Computed values

At the DFT (r2SCAN) level, Na2BeSb (R-3m) shows a total moment μ_tot of 0.00 μB per formula unit.
At the DFT (r2SCAN) level, Gd5Po2O10Cl3 (C2/m) shows a net magnetic moment of 0.00 μB/formula unit.
At the r2SCAN+U level, La2CuFeO6 (C2/m) shows a magnetic moment of 3.0 μB/formula unit.
According to hybrid DFT (HSE06), AgTmS2 (R-3m) (remark: doubtful: the cells may be in different spin or electronic states, so their differences needn't come from the stated change; another spin order may be lower) has a total moment μ_tot of 1.95 μB per formula unit.
At the DFT (r2SCAN) level, YCuAsP (P4/nmm) shows a total magnetic moment of 0.00 μB per formula unit.
At the r2SCAN+U level, SrCo2GeO6 (P21/c) shows a net magnetisation per formula unit of 0.00 μB.
At the DFT-LDA level, NbCu7 (Fm-3m) shows a net moment per formula unit of 0.00 μB.
At the DFT (r2SCAN) level, Ca2VN3 (C2/c) shows a net magnetic moment of 0.00 μB per formula unit.
At the DFT (r2SCAN) level, K3NaGa4O8 (P21/c) shows a total magnetic moment of 0.00 μB/formula unit.
According to r2SCAN+rVV10, Rb2LaUSe4 (P2/m) has a net magnetisation per formula unit of 0.00 μB.
At the r2SCAN+rVV10 level, TbHTe (P-6m2) (remark: 4f moments left out) shows a total spin moment per formula unit of 0.00 μB.
According to hybrid DFT (HSE06), Rb2KTlF6 (Fm-3m) has a magnetic moment of 0.00 μB/formula unit.
According to r2SCAN+rVV10, YSb3Se6 (P21/m) has a total moment μ_tot of 0.00 μB per formula unit.
At the r2SCAN+rVV10 level, GeBN2Cl (P3) shows a total magnetic moment per formula unit of 0.00 μB.
According to DFT-LDA, AlVAs2I2 (Cm) (remark: another spin order may be lower) has a magnetic moment of 0.60 μB/formula unit.
At the r2SCAN+rVV10 level, Ba2AgO3 (C2/m) (remark: the magnetic order is undecided) shows a total magnetic moment of 0.42 μB/formula unit.